First-principles data

- rhombohedral SrSn3 [#166]: r²SCAN calculated band gap 0.00 eV
- rhombohedral CaReBr6 [#148]: HSE calculated band gap 2.49 eV
- monoclinic Ni2Pt3O8 [#12]: r2SCAN+U calculated band gap 1.52 eV
- monoclinic CsK2Ac3Te6 [#12]: HISS+SOC calculated band gap 2.44 eV
- monoclinic KOH (potassium hydroxide) [#14]: GW (G0W0 from r2SCAN) calculated band gap 7.17 eV
- monoclinic H2MgO2 [#8]: HSE calculated band gap 6.52 eV
- K4Zr5O12 [P-3m1]: HSE calculated band gap 4.64 eV
- monoclinic K3Tl3RuO8 [#12]: HSE calculated band gap 0.00 eV
- orthorhombic KNaMgBr2Cl2 [#62]: DD-r2SCANH with spin-orbit coupling calculated band gap 8.01 eV
- orthorhombic Mg14ZnAlO16 [#47]: r²SCAN calculated band gap 0.00 eV
- RhPdZnGa [P4mm], (110) surface, 6.4 Å film: HSE12 calculated band gap 0.00 eV
- trigonal In2GaAlAs4 [#156], lattice fixed to that of In2GaAlP4: GGA-PBEsol calculated band gap 0.31 eV
- VPd2Au [Fmmm]: PBEsol+DMFT calculated band gap 0.00 eV
- rhombohedral MgPtF6 [#148]: r²SCAN calculated band gap 3.03 eV
- triclinic Mg6Cd6Sn12BiP23 [#1]: DD-r2SCANH with spin-orbit coupling calculated band gap 1.61 eV
- rhombohedral Sr3Ag2 [#148]: r2SCAN+rVV10 calculated band gap 0.00 eV